First-principles data

## SrZrN2 in R-3m, temperature: 300, bands: hse06, carriers: electrons, doping: 19
perturbation theory (r2SCAN) results
electronic permittivity, as AMSET was given it: 9.1

## Ga2Se5 in #34, temperature: 900, bands: hse06, carriers: holes, doping: 19
perturbation theory (r2SCAN) results
electronic permittivity, as AMSET was given it: 7.7

## CsGaS2-mC16 in C2/c
perturbation theory (r2SCAN) results
electronic permittivity, as AMSET was given it: 3.7

## KCuS in #62
perturbation theory (r2SCAN) results
electronic permittivity, as AMSET was given it: 3.7

## Pb2TeSe in R-3m
perturbation theory (r2SCAN) results
electronic permittivity, as AMSET was given it: 20.3

## LaTeCl in #129
perturbation theory (r2SCAN) results
electronic permittivity, as AMSET was given it: 7.5

## Ga4SnSb2Se in #121
perturbation theory (r2SCAN) results
electronic permittivity, as AMSET was given it: 15.4

## kesterite CZSiS
perturbation theory (r2SCAN) results
electronic permittivity, as AMSET was given it: 6.8

## Ag2PdO3 in #12
perturbation theory (r2SCAN) results
electronic permittivity, as AMSET was given it: 13.4

## SbAsTe3 in #12
perturbation theory (r2SCAN) results
electronic permittivity, as AMSET was given it: 33.8